r2SCAN meta-GGA run on La2Ni2AsP (space group P-6m2) finished: unsigned quadrupole coupling constant (QCC) of As = 25.5 MHz, highest pure quadrupole resonance frequency of arsenic = 12.8 MHz, main component V_zz of the EFG tensor at P = -2.57 ×10²¹ V/m², EFG asymmetry parameter η at the P site = 0.00
r2SCAN meta-GGA run on MoNa3O4Cl (space group P4/nmm) finished: unsigned quadrupole coupling constant (QCC) of O = 1.07 MHz, highest pure quadrupole resonance frequency of oxygen = 0.299 MHz, main component V_zz of the EFG tensor at Cl = -1.90 ×10²¹ V/m², EFG asymmetry parameter η at the Cl site = 0.00, unsigned quadrupole coupling constant (QCC) of Cl = 3.74 MHz, highest pure quadrupole resonance frequency of chlorine = 1.87 MHz
r2SCAN meta-GGA run on Zn3Cu2Ta (space group P4/mmm) finished: unsigned quadrupole coupling constant (QCC) of Cu = 3.87 MHz, highest pure quadrupole resonance frequency of copper = 1.93 MHz
r2SCAN meta-GGA run on LaGdCu2O4 (space group P-3m1) finished: unsigned quadrupole coupling constant (QCC) of Gd = 891 MHz, highest pure quadrupole resonance frequency of gadolinium = 446 MHz, main component V_zz of the EFG tensor at Cu = -9.33 ×10²¹ V/m², EFG asymmetry parameter η at the Cu site = 0.00, unsigned quadrupole coupling constant (QCC) of Cu = 49.6 MHz, highest pure quadrupole resonance frequency of copper = 24.8 MHz
r2SCAN meta-GGA run on In6CuLa (space group P4/mmm) finished: unsigned quadrupole coupling constant (QCC) of Cu = 4.61 MHz, highest pure quadrupole resonance frequency of copper = 2.31 MHz
r2SCAN meta-GGA run on CaBeSi2O6 (space group C2/c) finished: unsigned quadrupole coupling constant (QCC) of Be = 0.327 MHz, highest pure quadrupole resonance frequency of beryllium = 0.164 MHz, main component V_zz of the EFG tensor at Si = -2.85 ×10²¹ V/m², EFG asymmetry parameter η at the Si site = 0.57
r2SCAN meta-GGA run on Zn2LiRbO3 (space group P42/mnm) finished: unsigned quadrupole coupling constant (QCC) of Li = 0.156 MHz, highest pure quadrupole resonance frequency of lithium = 0.082 MHz, main component V_zz of the EFG tensor at Zn = 4.79 ×10²¹ V/m², EFG asymmetry parameter η at the Zn site = 0.52, unsigned quadrupole coupling constant (QCC) of Zn = 14.1 MHz, highest pure quadrupole resonance frequency of zinc = 4.05 MHz
r²SCAN+rVV10 run on AlSCl7 (space group Pc) finished: unsigned quadrupole coupling constant (QCC) of S = 26.5 MHz, highest pure quadrupole resonance frequency of sulfur = 13.3 MHz